DFT results

Within r²SCAN+U, BaNi2TiO6 (C2/m, monoclinic) is found to have a formation energy of -2.18 eV per atom.
Within HSE, CuV2O6 (P-1, triclinic) (remark: relaxed again to a volume 8% larger than its try's, with a line 87% as strong at 895 cm⁻¹) is found to have a strongest IR peak position in HSE06 of 498 cm^-1.
Sc2IrCo (Fm-3m) was studied in PBEsol+SOC, where its electronic DOS in a window of about ±0.2 eV centered on the Fermi energy equals 0.354 states/eV per atom, its maximum site-projected spin moment equals 0.509 μ_B and its maximum absolute m_orb over all atomic sites equals 0.015 μ_B.
Within HSE06+SOC, holes in La5O2NS4 (C2/m) is found to have a maximum power factor divided by relaxation time at 300 K of 6.0 ×10¹⁰ W/(m K² s), a maximum power factor divided by relaxation time at 600 K of 7.8 ×10¹⁰ W/(m K² s) and a maximum power factor divided by relaxation time at 900 K of 8.4 ×10¹⁰ W/(m K² s).
Within r²SCAN with HSE06 band edges, In on Si's site in NaSi (C2/c) (site 8f at 0.06 0.2 0.69, in the growth that favours it most) is found to have a formation energy in the -1 charge state with the Fermi level at the valence band maximum of 1.77 eV.
Within r²SCAN+SOC, InAsTe3 (P21/m, monoclinic) (remark: The undoped crystal's own electrons and holes change the coefficient by 10 μV/K or more up to 10²⁰ per cm³ at 300 K, up to 10²¹ at 600 K and up to 10²¹ at 900 K, and the second set's often at heavier doping and lower temperature too. Those values, of which some even have their sign reversed, hang on the overlap, and on giving electrons and holes the same relaxation time. r2SCAN can close a real gap. HSE06 gives these bands a gap of 0.09 eV) is found to have a thermoelectric power of the undoped crystal at 300 K of 13 μV/K, a thermoelectric power of the undoped crystal at 600 K of -31 μV/K and a thermoelectric power of the undoped crystal at 900 K of -70 μV/K.
PbInBrF2 (P21/m) was studied in r²SCAN, where its r2SCAN band gap without spin-orbit coupling equals 2.74 eV.
Hf3CrCo8 (R3m, rhombohedral) was studied in r²SCAN, where its d ln μ/d ln V of the magnetic moment μ equals 1.18 and its bulk modulus B equals 176 GPa.
Ag4Au7Zn (P-1, triclinic) was studied in r²SCAN, where its volume per atom equals 17.8 Å³ per atom.
Within r²SCAN, amorphous Sn0.7Al0.3O1.85 (remark: a learned potential made the glass) is found to have a static dielectric constant ε0 of 12.733.
Within GGA-PBEsol, BaMgB2O5 (C2) (+0.5% biaxial strain in the (100) plane) is found to have a volume per atom of 13.0 Å³ per atom.
Within r²SCAN+U, MgFeV(P2O7)2 (P1, triclinic) is found to have a NN P–O separation of 1.49 Å, a NN V–O separation of 1.90 Å, a NN Fe–O separation of 1.93 Å and a NN Mg–O separation of 1.97 Å.